Computed values

Compound	Space group	Functional	Result
AuIn2	R-3m	DFT-PBE	cell volume V (hexagonal axes) 1415 Å³; number of formula units Z 18
MgScCuZn	F4̄3m	SCAN	volume of the conventional unit cell (16 atoms) 263.6 Å³; volume per atom 16.47 Å³
Na₂Ba(O₂)₂	I4̄2d	DFT-r2SCAN	volume of the conventional unit cell 459.8 Å³; number of atoms in the cell 28
Ti2InN	R-3m	DFT-r2SCAN	cell volume V (hexagonal axes, 96 atoms) 1384 Å³; volume per atom 14.42 Å³
Pd8Al	I4/mmm	GFN1-xTB (tight binding)	conventional cell volume 277.9 Å³; number of atoms in the cell 18
ZrMnP₂S	Pmmn	r2SCAN+rVV10	unit cell volume (Z = 2) 174.9 Å³
MgCd2Se3	Imm2	SevenNet-l3i5 (machine-learned potential)	unit-cell volume 347.3 Å³; number of atoms in the cell 12
SrB₂ZrS₃O₃	P1	MACE-MPA-0 (machine-learned potential)	volume of the unit cell 166.8 Å³; number of atoms in the cell 10
WMoSTe₃	C2/m	DFT (LDA)	cell volume 534.6 Å³; number of atoms in the cell 24; volume per atom 22.27 Å³
BaPbTeO6	P-6c2	DFT-r2SCAN	volume of the conventional unit cell 299.5 Å³; number of formula units Z 2
NbAu₂	Immm	DFT-PBEsol	volume of the unit cell 101.1 Å³; number of atoms in the cell 6
Co₂FeGa	Fm3̄m	DFT-PBEsol	cell volume 179.0 Å³; number of formula units Z 4
Sc2C	P-3m1	PET-OMat-S (machine-learned potential)	volume of the conventional unit cell 54.22 Å³; number of formula units Z 1
CsCdTlF₄	I4mm	r2SCAN+D3(BJ)	volume of the conventional unit cell (Z = 2) 278.1 Å³
AlGe₃Si₆	Imm2	DFT-r2SCAN	unit cell volume (20 atoms) 426.2 Å³
PbAl2O4	P21	DFT-r2SCAN	conventional cell volume 395.9 Å³; number of atoms in the cell 28
rock-salt NaBr	Fm-3m	TPSS	unit cell volume 219.3 Å³; number of formula units Z 4; volume per atom 27.41 Å³
MgP2	I4122	DFT (LDA)	unit cell volume 246.8 Å³; number of formula units Z 4; volume per atom 20.56 Å³
MgZnTe₂	P3m1	r2SCAN+rVV10	cell volume 112.6 Å³; number of formula units Z 1
NbCo₂Ag	Pm3̄m	DFT-PBEsol	volume of the unit cell (Z = 4) 216.0 Å³
Tl₂ZrI₂Br₄	C2/m	r2SCAN+rVV10	unit cell volume 619.7 Å³; number of atoms in the cell 18; volume per atom 34.43 Å³
Y₃AlN	Pm3̄m	DFT-PBEsol	unit cell volume (Z = 1) 105.4 Å³; volume per atom 21.09 Å³
VSe	P-6m2	DFT (LDA)	volume of the unit cell (2 atoms) 29.30 Å³
BaLu₄Sn₄Se	Pmmn	r2SCAN+rVV10	cell volume (Z = 2) 544.4 Å³